{"formula": "marcasite-type RuP2", "case": "temperature: 600, bands: hse06, doping: 21", "xc": "Boltzmann transport with scattering in proportion to the density of states (r2SCAN's bands fitted to HSE06's, with spin-orbit coupling)", "Seebeck coefficient at 600 K and an electron concentration of 10²¹ cm⁻³ with a scattering rate proportional to the density of states [μV K⁻¹]": -31, "Seebeck coefficient at 600 K and a hole concentration of 10²¹ cm⁻³ with a scattering rate proportional to the density of states [μV K⁻¹]": 3}